1. ordered In₀.₂₅Al₀.₇₅P₀.₅Sb₀.₅ (R3m): PBEsol unit cell volume (hexagonal axes) 620.0 Å³, number of atoms in the cell 24
2. Ba2OsO6 (Fm-3m): PBE unit cell volume 570.2 Å³, number of atoms in the cell 36, volume per atom 15.84 Å³
3. C₂IrY (Amm2): PET-MAD-S 1.6 (machine-learned potential) unit cell volume (Z = 2) 107.5 Å³, volume per atom 13.44 Å³
4. Cu₃F₂O₂ (P2₁/c): HSE06 unit cell volume (Z = 2) 163.1 Å³